Computed values

According to DFT (PBE), SiWO5 (space group I4mm, #107) has a conventional cell volume of 210.2 Å³ and a number of atoms in the cell of 14.
According to DFT (r2SCAN), YAl2N3 (space group Amm2) has a conventional cell volume (24 atoms) of 298.6 Å³.
According to PET-OMat-S (machine-learned potential), hexagonal LiO (space group P63/mmc) has a conventional cell volume (8 atoms) of 66.05 Å³.
According to SevenNet-l3i5 (machine-learned potential), BC8 germanium has a conventional cell volume of 351.9 Å³ and a number of atoms in the cell of 16.
According to AM05, CsCl-type cesium auride (space group Pm-3m, #221) has a conventional cell volume of 77.96 Å³ and a number of formula units Z of 1.
According to DFT (r2SCAN), Mo3WC2 (space group Pc, #7) has a conventional cell volume of 149.0 Å³ and a number of formula units Z of 2.
At the PET-OMat-S (machine-learned potential) level, HfZrS4 (space group P-4m2) shows a conventional cell volume of 124.8 Å³, a number of formula units Z of 1 and a volume per atom of 20.80 Å³.
At the r²SCAN+D3(BJ) level, CuAu-ordered Ga2PAs shows a conventional cell volume of 85.61 Å³ and a number of formula units Z of 1.